[r²SCAN] LuHfSbO6 in P312: lowest optical phonon at the zone centre (negative if imaginary) = 84.55 cm⁻¹, mean electronic relative permittivity = 3.917, long-wavelength refractive index (mean over directions) = 1.979, birefringence (extraordinary less ordinary index) = -0.163
[r²SCAN] Sc5Bi2As in Pnma: magnetic moment = 0.11 μB per atom
[r²SCAN+rVV10] CaBiO2(NO3) in Imm2: electron effective mass = 1.10 electron masses
[r²SCAN] triclinic PdHf₂O₅ in No. 2, spin-restricted: density = 9.41 g/cm³, cohesive energy = 6.72 eV/atom